ordered LiSr$_{0.5}$Ca$_{0.5}$Sb (space group P$\bar{3}$m1) was studied in PET-MAD-S 1.6 (machine-learned potential), where its C44 equals 29.12 GPa, its Poisson's ratio (Voigt–Reuss–Hill average) equals 0.187, its aggregate compressional wave velocity V$_{P}$ equals 4.267 km/s, its transverse elastic wave velocity in the polycrystal equals 2.648 km/s and its Debye temperature from elastic wave velocities equals 292.3 K.
Within PET-OMAD-S (machine-learned potential), Ga$_{3}$AsBi$_{2}$ (space group P4/mmm) is found to have a C44 of 1.71 GPa, a Poisson's ratio (Voigt–Reuss–Hill average) of 0.451, an aggregate compressional wave velocity V$_{P}$ of 2.650 km/s, a transverse elastic wave velocity in the polycrystal of 0.792 km/s and a Debye temperature from elastic wave velocities of 95.02 K.
AgTlSiSe4 (space group I-4) was studied in PET-OMAD-S (machine-learned potential), where its C44 equals 22.50 GPa, its Poisson's ratio (Voigt–Reuss–Hill average) equals 0.258, its aggregate compressional wave velocity V$_{P}$ equals 2.999 km/s, its transverse elastic wave velocity in the polycrystal equals 1.712 km/s and its Debye temperature from elastic wave velocities equals 193.2 K.
LiBaBi (space group P6$_{3}$/mmc) was studied in SevenNet-0 (machine-learned potential), where its C44 equals 13.42 GPa, its Poisson's ratio (Voigt–Reuss–Hill average) equals 0.296, its aggregate compressional wave velocity V$_{P}$ equals 2.990 km/s, its transverse elastic wave velocity in the polycrystal equals 1.608 km/s and its Debye temperature from elastic wave velocities equals 165.4 K.
Within DFT-r2SCAN, ScZrNi$_{2}$ (space group Fm$\bar{3}$m) is found to have a C44 of 45.26 GPa, a Poisson's ratio (Voigt–Reuss–Hill average) of 0.344, an aggregate compressional wave velocity V$_{P}$ of 5.425 km/s, a transverse elastic wave velocity in the polycrystal of 2.643 km/s and a Debye temperature from elastic wave velocities of 350.9 K.
KIF$_{2}$ (space group P6$_{3}$/mmc) was studied in DFT-PBEsol, where its C44 equals -4.11 GPa.
Within PET-OMat-S (machine-learned potential), MnCoCd2 (space group P4/mmm) is found to have a C44 of 52.14 GPa and a Poisson's ratio (Voigt–Reuss–Hill average) of 0.362.
CsRbCdZrO$_{4}$ (space group I$\bar{4}$) was studied in MACE-MPA-0 (machine-learned potential), where its C44 equals 8.62 GPa, its highest zone-center phonon frequency of the computed cell equals 706.1 cm⁻¹, its Poisson's ratio (Voigt–Reuss–Hill average) equals 0.386, its aggregate compressional wave velocity V$_{P}$ equals 3.106 km/s, its transverse elastic wave velocity in the polycrystal equals 1.337 km/s and its Debye temperature from elastic wave velocities equals 158.6 K.
TiZr2S3Se3 (space group P3m1) was studied in MACE-MPA-0+D3(BJ) (machine-learned potential), where its C44 equals 7.10 GPa and its Poisson's ratio (Voigt–Reuss–Hill average) equals 0.281.
Within Stillinger-Weber (force field), Cd4HgSeTe4 (space group I-4) is found to have a C44 of 24.10 GPa, a Poisson's ratio (Voigt–Reuss–Hill average) of 0.301, an aggregate compressional wave velocity V$_{P}$ of 3.370 km/s, a transverse elastic wave velocity in the polycrystal of 1.797 km/s and a Debye temperature from elastic wave velocities of 187.1 K.
Au2HgSiTe4 (space group I-42m) was studied in MACE-MPA-0 (machine-learned potential), where its C44 equals 14.18 GPa, its Poisson's ratio (Voigt–Reuss–Hill average) equals 0.385, its aggregate compressional wave velocity V$_{P}$ equals 2.755 km/s, its transverse elastic wave velocity in the polycrystal equals 1.193 km/s and its Debye temperature from elastic wave velocities equals 126.3 K.
Ti6AgSn (space group P-6m2) was studied in DFT-PBEsol, where its C44 equals 35.82 GPa, its Poisson's ratio (Voigt–Reuss–Hill average) equals 0.344, its aggregate compressional wave velocity V$_{P}$ equals 5.413 km/s, its transverse elastic wave velocity in the polycrystal equals 2.643 km/s and its Debye temperature from elastic wave velocities equals 344.1 K.
Within PET-MAD-S 1.6 (machine-learned potential), CdAl$_{8}$ (space group I4/mmm) is found to have a C44 of 33.04 GPa, a Poisson's ratio (Voigt–Reuss–Hill average) of 0.341, an aggregate compressional wave velocity V$_{P}$ of 5.787 km/s, a transverse elastic wave velocity in the polycrystal of 2.844 km/s and a Debye temperature from elastic wave velocities of 372.0 K.
CdI2-type ZrSe$_{2}$ (0.5 GPa) was studied in DFT (LDA), where its C44 equals 17.75 GPa and its Poisson's ratio (Voigt–Reuss–Hill average) equals 0.216.
Ca$_{4}$HgPb$_{2}$ (space group R$\bar{3}$m) was studied in DFT-r2SCAN, where its C44 equals 24.83 GPa, its Poisson's ratio (Voigt–Reuss–Hill average) equals 0.212, its aggregate compressional wave velocity V$_{P}$ equals 3.426 km/s, its transverse elastic wave velocity in the polycrystal equals 2.070 km/s and its Debye temperature from elastic wave velocities equals 214.4 K.
Hf$_{2}$CTe (space group P6$_{3}$/mmc) was studied in PET-MAD-S 1.6 (machine-learned potential), where its C44 equals 108.4 GPa, its Poisson's ratio (Voigt–Reuss–Hill average) equals 0.200, its aggregate compressional wave velocity V$_{P}$ equals 4.854 km/s, its transverse elastic wave velocity in the polycrystal equals 2.971 km/s and its Debye temperature from elastic wave velocities equals 376.7 K.